## Mg2Ta2O7 (space group #227)
MACE-MPA-0 (machine-learned potential) results
formation energy from the elements: -2.85 eV per atom

## CaTiVO5 (space group C2/c)
r2SCAN+U shifted to the HSE06 gap results
RI (long-wavelength limit): 2.15
electronic dielectric constant: 4.61
refractive index at 589 nm: 2.31
static electronic birefringence: 0.105
birefringence at 589 nm: 0.154
direct absorption edge (α = 1 μm⁻¹): 2.18 eV